Simulation summary

formula  space group  system  theory  remark  result
trigonal Yb$_2$O$_2$Se  P$\bar{3}$m1  -  r²SCAN  -  bulk modulus 108 GPa
TmZn3  Pnma  -  r²SCAN  -  plasma energy ħω_p 3.97 eV; root mean square (RMS) electron velocity on the Fermi surface 5.18 ×10⁵ m/s; ρ$_{0λ}$ product 17.2 ×10⁻¹⁶ Ω m²; minimum plasma frequency 3.30 eV; max. plasma freq. 4.56 eV; ρλ product along the best axis 13.1 ×10⁻¹⁶ Ω m²
trigonal CeNi(PO$_4$)$_2$  P$\bar{3}$m1  -  r2SCAN+U shifted to the HSE06 gap  -  calculated onset energy in excess of the band gap E$_g$ 0.09 eV; optical absorption edge at 10 μm⁻¹ (direct transitions only) 2.46 eV; coefficient of direct absorption for 589 nm light 0.00 per μm; ideal solar cell efficiency for a 0.5 μm thick absorber with direct absorption only 14.9 %
orthorhombic tungsten molybdenum oxide WMoO$_4$  Cmmm  -  r2SCAN+U  -  wavenumber shift per unit pressure of the highest-lying mode 3.8 cm-1/GPa; γ$_i$ of the highest-frequency mode 1.13; minimum mode Grüneisen parameter γ$_{min}$ (ω ≥ 50 cm-1) -4.2; bulk modulus (K) 229 GPa
monoclinic CsGaHP$_3$O$_{10}$  P2/c  -  r²SCAN  -  electron density-of-states effective mass 0.52 m₀; effective DOS N$_c$ (T = 300 K) 9.3e+18 cm⁻³; energy separation between the two lowest conduction bands 1.11 eV; effective hole mass 3.3 m₀; valence band DOS mass 2.8 m₀; effective valence band density of states (300 K) 1.1e+20 cm⁻³
orthorhombic Fe-Ga-Al compound Fe$_3$GaAl$_2$  Pmmm  -  r²SCAN  -  largest on-site spin moment (sphere-integrated) 2.30 μB
MgRhIn4  Pmma  -  r²SCAN  -  plasma energy ħω_p 4.36 eV; root mean square (RMS) electron velocity on the Fermi surface 7.30 ×10⁵ m/s; ρ$_{0λ}$ product 20.5 ×10⁻¹⁶ Ω m²; minimum plasma frequency 3.81 eV; max. plasma freq. 5.18 eV; ρλ product along the best axis 15.3 ×10⁻¹⁶ Ω m²
monoclinic lead zirconium titanium oxide Pb$_5$Zr$_4$TiO$_{15}$  Cm  missing O atom (v$_\text{O}$), on the 4b lattice site at 0.16, 0.24, 0.12  r2SCAN with HSE06 band edges  further charges may be stable  ZPL energy for hole capture by the 0 charge state 2.90 eV; d$_{FC}$ (hole capture, initial charge state 0) 0.78 eV; mean phonon energy ħω for hole capture at q = 0 47 meV; crossing-point barrier for nonradiative multiphonon hole capture by the center in charge state 0 1.46 eV; vertical emission energy for radiative hole capture by the 0 state 2.13 eV; spectral width of the emission at T = 300 K (h⁺ capture, initial q = 0) 0.53 eV